First-principles data

PBEsol + spin-orbit coupling predicts that CaPb3 (Pm-3m, no. 221) has an electron-phonon coupling strength of 0.42, a partial λ of the lowest three phonon branches relative to λ_tot of 29 %, a SC transition temperature (Tc) of 0.17 K, a T_c^aniso of 0.15 K, a T_c^McMillan of 0.19 K and a superconducting transition temperature from the Allen–Dynes formula of 0.20 K. Experiment gives it a superconducting temperature of 0.84 K (L1_2). r2SCAN meta-GGA predicts that LaPdIn2 (Cmcm, no. 63) has an electron-phonon coupling strength of 0.74, a partial λ of the lowest three phonon branches relative to λ_tot of 38 %, a SC transition temperature (Tc) of 2.9 K, a T_c^aniso of 3.1 K, a T_c^McMillan of 3.1 K and a superconducting transition temperature from the Allen–Dynes formula of 3.2 K. r2SCAN meta-GGA predicts that Lu3BC3 (Cmcm, no. 63) has an electron-phonon coupling strength of 0.20, a partial λ of the lowest three phonon branches relative to λ_tot of 8 %, a SC transition temperature (Tc) of 0.00 K, a T_c^aniso of 0.00 K, a phonon-enhanced Sommerfeld coefficient of 2.1 mJ/(K² mol of formula units) and a total DOS at the Fermi level (both spins) of 0.11 per eV per atom. GGA-PBEsol gives Fe3Ga2 (R-3m, no. 166) a minority-spin electron-phonon coupling constant λ of 0.71 and an electron–phonon transport coupling constant λ_tr for minority-spin carriers of 0.73. r2SCAN meta-GGA gives Mg3PtAu2 (P4/mmm, no. 123) an electron-phonon coupling strength of 0.33, a partial λ of the lowest three phonon branches relative to λ_tot of 42 %, a SC transition temperature (Tc) of 0.00 K, a T_c^aniso of 0.00 K, a phonon-enhanced Sommerfeld coefficient of 5.3 mJ/(K² mol of formula units) and a total DOS at the Fermi level (both spins) of 0.28 per eV per atom. r2SCAN meta-GGA gives SrCaNi2In4 (Amm2) an electron-phonon coupling strength of 0.29, a partial λ of the lowest three phonon branches relative to λ_tot of 29 %, a SC transition temperature (Tc) of 0.00 K, a T_c^aniso of 0.00 K, a phonon-enhanced Sommerfeld coefficient of 11 mJ/(K² mol of formula units) and a total DOS at the Fermi level (both spins) of 0.44 per eV per atom. r2SCAN meta-GGA gives Ti2GeN (P63/mmc, no. 194) an electron-phonon coupling strength of 0.46, a partial λ of the lowest three phonon branches relative to λ_tot of 20 %, a SC transition temperature (Tc) of 1.3 K, a T_c^aniso of 1.8 K, a T_c^McMillan of 1.5 K and a superconducting transition temperature from the Allen–Dynes formula of 1.6 K. GGA-PBEsol predicts that cubic Laves phase EuPt2 has a minority-spin electron-phonon coupling constant λ of 0.67 and an electron–phonon transport coupling constant λ_tr for minority-spin carriers of 0.69. PBEsol + spin-orbit coupling gives Y4PtGa12 (Im-3m, no. 229) an electron-phonon coupling strength of 0.28, a partial λ of the lowest three phonon branches relative to λ_tot of 15 %, a SC transition temperature (Tc) of 0.00 K, a T_c^aniso of 0.00 K, a phonon-enhanced Sommerfeld coefficient of 12 mJ/(K² mol of formula units) and a total DOS at the Fermi level (both spins) of 0.23 per eV per atom. GGA-PBEsol predicts that Rh2VGe (I4/mmm, no. 139) has a minority-spin electron-phonon coupling constant λ of 0.28 and an electron–phonon transport coupling constant λ_tr for minority-spin carriers of 0.32. r2SCAN meta-GGA gives La2Ni2GeAs (P-6m2, no. 187) an electron-phonon coupling strength of 0.32, a partial λ of the lowest three phonon branches relative to λ_tot of 24 %, a SC transition temperature (Tc) of 0.00 K, a T_c^aniso of 0.00 K, a phonon-enhanced Sommerfeld coefficient of 8.4 mJ/(K² mol of formula units) and a total DOS at the Fermi level (both spins) of 0.45 per eV per atom. r2SCAN meta-GGA gives thiospinel CuIr2S4 (Fd-3m, no. 227) an electron-phonon coupling strength of 0.59, a partial λ of the lowest three phonon branches relative to λ_tot of 29 %, a SC transition temperature (Tc) of 2.3 K, a T_c^aniso of 2.4 K, a T_c^McMillan of 2.7 K and a superconducting transition temperature from the Allen–Dynes formula of 2.8 K. PBEsol + spin-orbit coupling predicts that SrPt3Al2 (P6/mmm) has an electron-phonon coupling strength of 0.26, a partial λ of the lowest three phonon branches relative to λ_tot of 39 %, a SC transition temperature (Tc) of 0.00 K, a T_c^aniso of 0.00 K, a phonon-enhanced Sommerfeld coefficient of 4.5 mJ/(K² mol of formula units) and a total DOS at the Fermi level (both spins) of 0.25 per eV per atom. PBEsol + spin-orbit coupling gives Sc3Mg3PdPt2 (P-62m, no. 189) an electron-phonon coupling strength of 0.76, a partial λ of the lowest three phonon branches relative to λ_tot of 41 %, a SC transition temperature (Tc) of 2.6 K, a T_c^aniso of 2.8 K, a T_c^McMillan of 3.1 K and a superconducting transition temperature from the Allen–Dynes formula of 3.2 K. r2SCAN meta-GGA predicts that η-Ti3N2 (R-3m, no. 166) has an electron-phonon coupling strength of 0.33, a partial λ of the lowest three phonon branches relative to λ_tot of 28 %, a SC transition temperature (Tc) of 0.12 K, a T_c^aniso of 0.14 K, a T_c^McMillan of 0.14 K and a superconducting transition temperature from the Allen–Dynes formula of 0.14 K. r2SCAN meta-GGA predicts that Cu2As (P4/nmm, no. 129) has an electron-phonon coupling strength of 0.42, a partial λ of the lowest three phonon branches relative to λ_tot of 34 %, a SC transition temperature (Tc) of 0.31 K, a T_c^aniso of 0.32 K, a T_c^McMillan of 0.37 K and a superconducting transition temperature from the Allen–Dynes formula of 0.37 K.